InSeBr (P21/c, no. 14) by HSE06+D3 => cell volume V (12 atoms) 326.9 Å³, volume per atom 27.24 Å³
LiCa4B3N6 (Im-3m, no. 229) by LDA => unit cell volume (28 atoms) 336.0 Å³
Hf3ZrCo4Ni4In4 (P-43m) by HSE12s => unit cell volume 252.0 Å³, number of atoms in the cell 16
Zn2Al3Sb3Te2 (Imm2) by r²SCAN+rVV10 => unit cell volume 575.2 Å³, number of formula units Z 2
VRuCo2 (P4/mmm, no. 123) by HISS => unit cell volume 44.69 Å³, number of formula units Z 1
Zr5Bi4 (P63/mcm) by PBEsol => unit-cell volume 417.0 Å³, number of formula units Z 2
NiRu3Rh2 (P-62m, no. 189) by PBEsol => volume of the unit cell 77.76 Å³, number of formula units Z 1
Pb4SiGe (P4/mmm, no. 123) by r²SCAN => cell volume V (6 atoms) 180.3 Å³
CO2 (C2/c, no. 15) by rVV10 => unit-cell volume (Z = 4) 182.0 Å³, volume per atom 15.16 Å³
AgOCN (P21/m, no. 11) by optB86b-vdW => conventional cell volume 119.9 Å³, number of formula units Z 2, volume per atom 14.99 Å³
IrNiGaBi (Pmn21, no. 31) by r²SCAN => cell volume (Z = 2) 143.2 Å³
Ti3TaNb2GeSi2 (Ima2, no. 46) by PET-OMAD-S (machine-learned potential) => cell volume (36 atoms) 565.8 Å³
Ga2ThBr6 (Pnnm, no. 58) by r²SCAN+rVV10 => cell volume 638.5 Å³, number of atoms in the cell 18
FeTa2O6 (P42/mnm) by r²SCAN+U => unit cell volume (18 atoms) 209.3 Å³
TlAsSe2 (P21/c, no. 14) by r²SCAN+rVV10 => unit cell volume (Z = 16) 1757 Å³
Cd2TlPN4 (Pmn21, no. 31) by HSE06 => cell volume 219.5 Å³, number of formula units Z 2
Li4ScSbO6 (C2, no. 5) by r²SCAN => unit-cell volume 233.3 Å³, number of formula units Z 2
Bi3AsS6 (P21/m, no. 11) by r²SCAN+rVV10 => volume of the conventional unit cell (20 atoms) 514.2 Å³
Ag2CrO5 (C2/c, no. 15) by r²SCAN => cell volume V 898.6 Å³, number of formula units Z 8
PdNi2 (P-3m1, no. 164) by EAM (force field) => unit cell volume 37.44 Å³, number of formula units Z 1, volume per atom 12.48 Å³
TiNb3Te3I5 (Cm, no. 8) by r²SCAN+rVV10 => cell volume V 718.8 Å³, number of atoms in the cell 24
Rh7Sn (Fm-3m) by HSE06 => unit cell volume 453.1 Å³, number of atoms in the cell 32
BaLaSn2O6 (Fm-3m, no. 225) by PBEsol => unit-cell volume 577.2 Å³, number of atoms in the cell 40
C15 LuAl2 by PBEsol => unit cell volume (Z = 8) 451.7 Å³, volume per atom 18.82 Å³